Computed values

InGa$_2$Al$_3$SbP$_5$ (R3) was studied in DFT-r2SCAN, where its unit-cell volume (hexagonal axes, 36 atoms) equals 811.1 Å³.

Y$_4$Ga$_3$Si (Cm) was studied in PET-OMat-S (machine-learned potential), where its unit-cell volume equals 376.2 Å³ and its number of formula units Z equals 2.

boron phosphide (P-6m2) was studied in DFT (LDA), where its unit-cell volume (2 atoms) equals 20.04 Å³.

WAlB (Cmcm) was studied in DFT-PBEsol, where its unit-cell volume (Z = 4) equals 137.8 Å³.

Li2AgIn (F-43m) was studied in WC, where its unit-cell volume equals 274.3 Å³ and its number of formula units Z equals 4.

Ti$_2$VMoN$_2$ (Imm2) was studied in optPBE-vdW, where its unit-cell volume equals 145.4 Å³, its number of atoms in the cell equals 12 and its volume per atom equals 12.12 Å³.

Within DFT-r2SCAN, HfSn$_2$NbS$_8$ (C2/m) is found to have a unit-cell volume of 561.0 Å³, a number of atoms in the cell of 24 and a volume per atom of 23.37 Å³.

Within DFT (LDA), dhcp lanthanum is found to have a unit-cell volume of 131.2 Å³, a number of atoms in the cell of 4 and a volume per atom of 32.80 Å³.

Within DFT-PBEsol, Pt2SeTe3 (Cm) is found to have a unit-cell volume of 276.5 Å³ and a number of formula units Z of 2.

NaHg2F6 (C2/m) was studied in r²SCAN+rVV10, where its unit-cell volume equals 287.6 Å³ and its number of atoms in the cell equals 18.

Mn$_2$Ru$_2$PdPt$_5$Ni$_6$ (Fmm2) was studied in DFT-PBEsol, where its unit-cell volume (Z = 4) equals 823.3 Å³ and its volume per atom equals 12.86 Å³.

ThMg$_2$ (P6$_3$/mmc) was studied in DFT-r2SCAN, where its unit-cell volume equals 313.9 Å³, its number of atoms in the cell equals 12 and its volume per atom equals 26.16 Å³.